Simulation summary

When Co2MnSe4 [Fd-3m] (at 300 K) is calculated with r²SCAN, the third-order anharmonic force in classically sampled thermal configurations as a percent of the harmonic force is 17, the percent of heat-carrying phonon scattering due to four-phonon processes is 4 and the coherences' conductivity κ_C as a percentage of total lattice thermal conductivity is 2.
We ran r²SCAN+U on Fe(SeO4)F [C2/c] (calculated at 300 K) and found that its phonon frequency at 50% of cumulative κ_lat (grain size 100 nm) is 81 cm^-1 and its phonon frequency at 90% of cumulative κ_lat (grain size 100 nm) is 312 cm^-1.
We ran MVS on NiPd2Fe [P4/mmm] ((001) in-plane biaxial strain of -1%) and found that its average DOS within approximately ±0.2 eV of the Fermi level is 0.590 states/eV per atom, its electron spin polarization in an energy window around E_F is -58.44 % and its maximum spin magnetic moment on a single atom is 3.394 μB.
We ran r²SCAN on Sc3MoAl8 [R3m] and found that its 3d-projected local density of states at the Fermi level per eV per scandium atom is 0.76, its 4d-projected local density of states at the Fermi level per eV per molybdenum atom is 1.26 and its 3p-projected local density of states at the Fermi level per eV per aluminum atom is 0.13.
We ran r²SCAN on Ag6Zn4Al [Cmcm] and found that its bare conduction-electron plasma energy E_p is 7.48 eV, its unscreened plasma energy (minimum over polarisation directions) is 6.34 eV, its plasmonic FOM (−Re ε/Im ε) at 633 nm is 1.4, its solar absorptance of an opaque sample is 21 %, its VLT (10 nm film) is 25 % and its width of the hyperbolic frequency range is 0.00 eV.
When AgHg2GaSe4 [I-42m] is calculated with PET-OMat-S+D3(BJ) (machine-learned potential), the lowest zone-center optical phonon frequency (negative if imaginary) is 18.04 cm^-1.
We ran r²SCAN on Y8CAs3S3 [R-3m] and found that its average Bader volume of Y is 18.1 Å³, its average Bader volume of C is 22.3 Å³, its average Bader volume of As is 33.4 Å³ and its average Bader volume of S is 28.9 Å³.
We ran r²SCAN+rVV10 on C14H9O10S2Yb [P-1] and found that its second-order elastic constant C44 is 18.1 GPa, its second-order elastic constant C55 is 23.1 GPa, its second-order elastic constant C66 is 13.7 GPa, its second-order elastic constant C14 is -8.9 GPa, its second-order elastic constant C15 is -7.7 GPa and its second-order elastic constant C16 is 4.6 GPa.
When Y2ScTe [Amm2] is calculated with r²SCAN+rVV10, the main component V_zz of the EFG tensor at Sc is 2.65 ×10²¹ V/m², the asymmetry parameter η of the Sc EFG tensor is 0.32, the modulus of the scandium nuclear quadrupole coupling e²Qq/h is 14.1 MHz, the highest pure quadrupole resonance frequency of scandium is 2.99 MHz, the main component V_zz of the EFG tensor at Te is -8.03 ×10²¹ V/m² and the asymmetry parameter η of the Te EFG tensor is 0.09.
When V5CrFe4 [P4/mmm] is calculated with rVV10 (remark: without LO-TO splitting), the highest-frequency Γ mode without LO–TO splitting is 329 cm^-1.
When Th2Al2Se [R-3m] is calculated with r²SCAN+rVV10, the ρλ product along the least favorable axis is 30.0 ×10⁻¹⁶ Ω m².
We ran HSE06 on C18H26N2O20Yb2 [P-1] and found that its calculated E_g (direct) is 4.56 eV.
When Na6AlF12 [R-3] is calculated with r²SCAN shifted to the HSE06 gap, the refractive index n (λ → ∞) is 1.43, the high-frequency dielectric constant is 2.04, the RI at 589 nm is 1.46, the optical birefringence (λ → ∞) is 0.004, the birefringence value (Δn) at λ = 589 nm is 0.008 and the Abbe number is 15.
When Sc2CrInC [P4/mmm] is calculated with r²SCAN (remark: metallic, and in good metals electrons carry most of the heat), the Pugh's ratio B/G is 1.28, the longitudinal wave speed c_L is 6.43 km/s, the shear sound velocity is 3.98 km/s, the average sound speed v_avg is 4.39 km/s, the Debye temperature T_D is 508 K and the lower limit of lattice thermal conductivity is 1.2 W m⁻¹ K⁻¹.
We ran r²SCAN+rVV10 shifted to the HSE06 gap on Cs2LiInCl6 [R-3m] and found that its absorption threshold for vertical transitions at α = 1 μm⁻¹ is 5.12 eV, its calculated absorption onset relative to the band gap is 0.29 eV, its absorption threshold for vertical transitions at α = 10 μm⁻¹ is 5.52 eV, its α_direct at λ = 589 nm is 0.00 per μm and its theoretical maximum power conversion efficiency of a 0.5 μm thick solar cell from direct absorption is 0.0 %.
We ran PET-MAD-S 1.6 (machine-learned potential) on AuCd-type MoPt (+0.5% [001] uniaxial strain) and found that its lowest zone-center optical phonon frequency (negative if imaginary) is 90.09 cm^-1.